Simulation summary

Cu2 Hf1 Sc3 (P4/mmm, No. 123) was studied in DFT-r2SCAN, where its unit cell volume equals 114.2 Å³ and its number of formula units Z equals 1.
Within DFT-r2SCAN, Ag1 Ba1 F6 (R$\bar{3}$m, No. 166) is found to have a unit cell volume (hexagonal axes, Z = 3) of 352.4 Å³.
Within DFT-r2SCAN, Li1 Mg1 Te2 Tl1 (Pmm2, No. 25) is found to have a volume of the unit cell (Z = 2) of 306.3 Å³.
Ag1 Au1 Cu3 (C2/c, No. 15) was studied in DFT-PBEsol, where its volume of the unit cell equals 273.1 Å³ and its number of formula units Z equals 4.
Bi1 In1 Se3 (R3m, No. 160) was studied in optB86b-vdW, where its volume of the unit cell (hexagonal axes) equals 408.0 Å³ and its number of atoms in the cell equals 15.
Within PET-OMat-S (machine-learned potential), γ-indium sesquiselenide is found to have a unit cell volume of 935.2 Å³ and a number of formula units Z of 6.
Within DFT-r2SCAN, I15 La5 S8 (Cm, No. 8) is found to have a cell volume (Z = 2) of 2526 Å³.
IrTeF7 (C2) was studied in r2SCAN+rVV10, where its conventional cell volume (36 atoms) equals 480.2 Å³.